Computed values

Co–Cr–Al–B amorphous alloy (51 at.% Co, 16 at.% Cr, 8 at.% Al and 25 at.% B) was studied in r2SCAN (remark: a learned potential made the glass; this method failed its lab check), where its phonon thermal conductivity at 300 K equals 0.86 W m-1 K-1.
Ac4Rh3 (space group C2/m, No. 12) was studied in r2SCAN, where its ħω_p equals 3.23 eV, its v_F,rms equals 4.66 ×10⁵ m/s, its bulk resistivity × electron mean free path equals 23.3 ×10⁻¹⁶ Ω m², its minimum plasma energy ħω_p equals 2.92 eV, its maximum plasma frequency equals 3.50 eV and its resistivity–mean free path product along the best axis equals 20.7 ×10⁻¹⁶ Ω m².